CuAuSb3 (P-6c2) by r²SCAN → unscreened Drude ħω_p 5.88 eV, minimum Drude plasma frequency over polarization directions 5.71 eV, energy of the lowest plasmon mode 15.29 eV, −Re(ε)/Im(ε) at a wavelength of 633 nm 1.2, solar absorptance of an opaque sample 22 %, VLT (10 nm film) 21 %
PtHg2 (P4/mmm) by r²SCAN → B0 100 GPa
C10H4Br2N4S4 (P2_1/c) by r2SCAN+rVV10 shifted to the HSE06 gap → refractive index at 589 nm in a direction 50° from the a axis 2.10, refractive index for 589 nm light polarised parallel to the b-axis 2.56, refractive index at 589 nm at 32° to the c axis 2.59
Rb2CuCl3 (Pnma) by r2SCAN+rVV10 and r2SCAN → wavenumber ν̃ of the most intense IR line 123 1/cm, intensity of the strongest infrared line 123 km/mol, total intensity of the IR-active modes 448 km/mol, highest LO frequency of the IR-active modes 236 1/cm
Mg5Al7O16 (P2/m) by r²SCAN → mean onsite force constant of the magnesium atoms 201 N/m, mean onsite force constant of the aluminum atoms 281 N/m, mean onsite force constant of the oxygen atoms 250 N/m
(102)-oriented Li2NiZnSb2 surface (I-42d) by RPBE → ΔE_H (RPBE) -0.10 eV
GaF3 (R-3c) by r²SCAN → B/G 0.86, longitudinal elastic wave velocity (vl) 4.93 km/s, transverse elastic wave velocity vt 3.33 km/s, mean sound speed 3.64 km/s, θ_Debye 480 K, minimum lattice thermal conductivity 1.3 W/m·K
Hf4P5 (I4/m) by TPSS → formation energy per atom -1.1 eV per atom
Sc6IrAg5 (Immm) by r²SCAN → Drude plasma frequency 4.16 eV, r.m.s. Fermi speed 4.30 ×10⁵ m/s, figure of merit ρ0λ 12.9 ×10⁻¹⁶ Ω m², smallest intraband plasma frequency 3.49 eV, largest principal plasma frequency 4.73 eV, figure of merit ρλ along the optimal transport axis 10.4 ×10⁻¹⁶ Ω m²
Sr3EuIrO6 (R-3c) by r²SCAN → E above hull 0.0 meV atom⁻¹, cohesive energy per atom 5.48 eV per atom, mass per unit volume 7.30 g/cc, formation enthalpy with spin-orbit coupling -2.611 eV per atom
LaAl4Si3 (P-3) by r²SCAN → mass per unit volume 3.17 g/cc, E_hull (compound itself excluded from the hull) 79 meV atom⁻¹, cohesive energy per atom 4.25 eV per atom, density of states at the Fermi level 0.19 per eV per atom
tetragonal AlInAs2 (001) [zincblende (100)] on tetragonal CdSnAs2 (100), coincidence cell 4 by r2SCAN+rVV10 (remark: not checked against measurements) → ΔEv (AlInAs2 relative to CdSnAs2) -0.23 eV, ΔEc (AlInAs2 relative to CdSnAs2) 0.90 eV